DFT results

Task: estimate the r2SCAN+rVV10 with HSE06 band edges result for the orthorhombic MoO₃(100)/hexagonal SrCuAs(101̄0) interface.
Answer: VBO (film relative to the substrate) -2.82 eV and CBO (film relative to the substrate) -0.14 eV

Q: What does r2SCAN+rVV10 with HSE06 band edges give for the tetragonal ZnAl₂Te₄(100)/cubic GaSb(100) interface?
A: The VBO (film relative to the substrate) is -0.818 eV and the CBO (film relative to the substrate) is 0.764 eV.